Calculated properties

Q: What does optB88-vdW give for TiAuAg2 in I4/mmm, No. 139?
A: The volume of the conventional unit cell (Z = 2) is 137.5 Å³ and the volume per atom is 17.19 Å³.

Task: estimate the r2SCAN-L result for Ta6FeSb2 in P-62m, No. 189.
Answer: unit-cell volume (Z = 1) 162.3 Å³

Q: What does PBEsol give for ordered TaSi0.5Ge1.5 in Cm, No. 8?
A: The unit cell volume (12 atoms) is 186.0 Å³ and the volume per atom is 15.50 Å³.

Q: What does HSE06 give for Al2Se3 in Cc, No. 9?
A: The cell volume V is 507.8 Å³ and the number of formula units Z is 4.

Task: estimate the r2SCAN+U result for NiCoO4 in P2/m, No. 10.
Answer: unit cell volume 62.10 Å³, number of formula units Z 1 and volume per atom 10.35 Å³

Q: What does r2SCAN give for LaZrTa3O11 in C2, No. 5?
A: The volume of the conventional unit cell (64 atoms) is 856.3 Å³ and the volume per atom is 13.38 Å³.

Q: What does r2SCAN+U+rVV10 give for MnFe6In5O18 in Pnnm?
A: The conventional cell volume is 691.8 Å³, the number of atoms in the cell is 60 and the volume per atom is 11.53 Å³.

Task: estimate the r2SCAN+rVV10 result for NbOF3 in C2, No. 5.
Answer: volume of the unit cell (Z = 4) 266.4 Å³